Computed values

Crystal	Space group	Case	Method	Result
SrMg5As4	P-3m1	-	GGA-PBEsol	lowest optical phonon at the zone centre (negative if imaginary) 63.36 cm⁻¹; mean linear thermal expansion coefficient at 300 K 15.41 10⁻⁶/K; mean Grüneisen parameter at 300 K 1.461; heat capacity at constant pressure at 300 K 237.4 J/(mol K); entropy at 298.15 K 328.7 J/(mol K)
Mg4Pt7Ga6	Im-3m	-	r²SCAN	energy above hull 3 meV/atom; cohesive energy 4.51 eV/atom; states at Fermi level 0.34 per eV per atom; unenhanced Sommerfeld coefficient 13.6 mJ/(mol K²); density 11.38 g/cm³; formation energy with spin-orbit coupling -0.748 eV/atom
TiCoNi2	P4/mmm	biaxially strained by +1% in the (001) plane	PBEsol+DMFT	electronic heat capacity coefficient γ 19.828 mJ/(mol K²)
Co4CuAgAl2	Cmmm	biaxially strained by +3% in the (001) plane	PBEsol+DMFT	electronic heat capacity coefficient γ 128.72 mJ/(mol K²)
Ca2Ga2Se2S3	P-3m1	-	r2SCAN+rVV10	isochoric heat capacity (50 K) 54.0 J/(mol K); isochoric heat capacity (100 K) 126.9 J/(mol K); isochoric heat capacity (200 K) 188.1 J/(mol K); isochoric heat capacity (298 K) 206.1 J/(mol K); isochoric heat capacity (600 K) 219.6 J/(mol K); isochoric heat capacity (1000 K) 222.3 J/(mol K)
Y3MoC3	Cmcm	-	r²SCAN	energy above hull 0.0 meV/atom; cohesive energy 6.29 eV/atom; states at Fermi level 0.34 per eV per atom; unenhanced Sommerfeld coefficient 5.60 mJ/(mol K²); density 5.50 g/cm³
CaCuO2	P4/mmm	+3% biaxial strain in the (100) plane, other dimensions held	PBEsol+DMFT	electronic heat capacity coefficient γ 4.356 mJ/(mol K²)
CsRbWS4	P21/m	-	r2SCAN+rVV10	vibrational entropy (50 K) 59.5 J/(mol K); vibrational entropy (100 K) 127.4 J/(mol K); vibrational entropy (200 K) 219.1 J/(mol K); vibrational entropy (298 K) 280.7 J/(mol K); vibrational entropy (600 K) 396.2 J/(mol K); vibrational entropy (1000 K) 484.4 J/(mol K)